Calculated properties

Formula  Space group  Method  Result  experiment
triclinic Ge₂O₇Sn₂  No. 2  DFT-r2SCAN  me* at 8° from [11̄1̄] 0.95 m_0; me* at 6° from [110] 1.3 m_0; me* at 23° from [11̄1] 3.6 m_0  -
NaPbBr2Cl  Cmcm  r²SCAN+rVV10  electron effective mass along [100] 0.40 m_0; electron effective mass me* along the c direction 0.50 m_0; b-axis electron effective mass 2.1 m_0  -
orthorhombic C₁₂H₁₄Cl₂N₂  No. 58  r²SCAN+rVV10  electron effective mass along [100] 3.5 m_0; electron effective mass me* along the c direction 4.8 m_0; b-axis electron effective mass 9.6 m_0  -
orthorhombic BeNa₂S₂  No. 72  DFT-r2SCAN  electron effective mass along [100] 0.32 m_0; b-axis electron effective mass 0.35 m_0; electron effective mass me* along the c direction 0.36 m_0  -
Rb2BaUSe4  P2/m  r²SCAN+rVV10  effective electron mass at 2° to the a direction 1.9 m_0; b-axis electron effective mass 2.0 m_0  -
orthorhombic Ba₂Ga₂O₅  No. 74  DFT-r2SCAN  b-axis electron effective mass 0.23 m_0; electron effective mass me* along the c direction 0.26 m_0; electron effective mass along [100] 0.27 m_0  -
monoclinic AsGeNaSe₃  No. 11  r²SCAN+rVV10  b-axis electron effective mass 0.13 m_0; effective electron mass at 15° to the c direction 0.21 m_0; conduction-band effective mass 15° off the bc-plane normal 1.1 m_0  -
monoclinic B₂F₈Zn  No. 15  r²SCAN+rVV10  effective electron mass at 2° to the c direction 0.71 m_0; b-axis electron effective mass 0.90 m_0; conduction-band effective mass 2° off the bc-plane normal 1.0 m_0  -
orthorhombic CdTe  No. 59  r²SCAN+rVV10  b-axis electron effective mass 0.13 m_0; electron effective mass along [100] 0.15 m_0; electron effective mass me* along the c direction 0.15 m_0  CdTe (F-43m): electron mass = 0.11 m_e (density-of-states), electron mass = 0.1 m_e (298 K)
NH4Ho(SO4)2·H2O  P21/c  DFT-r2SCAN  b-axis electron effective mass 0.55 m_0; electron effective mass along [100] 0.55 m_0; me* (⊥ ab) 0.56 m_0  -
trigonal C₂Fr₂Pd  No. 164  DFT-r2SCAN  electron eff. mass (ab plane) 0.85 m_0; electron effective mass me* along the c direction 0.26 m_0  -
orthorhombic CrLaTe₃  No. 62  r²SCAN+rVV10  b-axis electron effective mass 1.0 m_0; electron effective mass me* along the c direction 2.4 m_0; electron effective mass along [100] 3.2 m_0  -
orthorhombic BaCoO₅Sm₂  No. 71  r²SCAN+U  electron effective mass me* along the c direction 0.59 m_0; b-axis electron effective mass 0.96 m_0; electron effective mass along [100] 1.2 m_0  -
monoclinic Cl₈Ga₂Sn  No. 12  r²SCAN+rVV10  me* at 6° from [101] 1.0 m_0; effective electron mass at 23° to the c direction 1.8 m_0; b-axis electron effective mass 4.4 m_0  -
hannayite ((NH₄)₂Mg₃(HPO₄)₄·8H₂O)  -  r²SCAN+rVV10  me* at 6° from [011̄] 0.50 m_0; me* at 27° from [111] 0.51 m_0; me* at 17° from [11̄1̄] 0.52 m_0  -
monoclinic O₃Rb  No. 14  DFT-r2SCAN  effective electron mass at 11° to the c direction 11 m_0; b-axis electron effective mass 23 m_0; conduction-band effective mass 11° off the bc-plane normal 29 m_0  -